First-principles data

* NaNbO3 [Amm2]: DFT-PBEsol unit cell volume 123.2 Å³, number of atoms in the cell 10, volume per atom 12.32 Å³
* Na3O(NO2) [Cmm2]: DFT (r2SCAN) unit cell volume 185.2 Å³, number of formula units Z 2
* Sr3SiO5 [P4/ncc]: DFT (r2SCAN) unit cell volume 521.6 Å³, number of atoms in the cell 36
* Ba2Cu2CoO2Se2 [I4/mmm]: DFT-PBEsol unit cell volume (Z = 2) 315.2 Å³
* BaScZn2Ge2 [P-3m1]: DFT (r2SCAN) unit cell volume 132.5 Å³, number of formula units Z 1
* La2Ga2Sn [Cmcm]: DFT (r2SCAN) unit cell volume 542.4 Å³, number of formula units Z 4
* Cd3HgSSe3 [P3m1]: DFT (r2SCAN) unit cell volume 225.9 Å³, number of formula units Z 1
* TiZr4 [I4/m]: HSEsol unit cell volume 214.8 Å³, number of formula units Z 2, volume per atom 21.48 Å³